DFT results

According to PBE, Al5GaP6 (space group P31m) has a cell volume (Z = 1) of 250.6 Å³ and a volume per atom of 20.89 Å³.
According to r²SCAN+D3(BJ), SnSiO4 (space group Cmmm) has a cell volume of 117.7 Å³ and a number of formula units Z of 2.